Simulation summary

Ba3ZrNb2O9 (P63/mmc) was studied in DFT (r2SCAN), where its shear elastic modulus equals 73 GPa and its E equals 187 GPa. Within DFT (LDA), GaBN2 (P-6m2) is found to have a computed direct gap E_g,dir of 1.819 eV.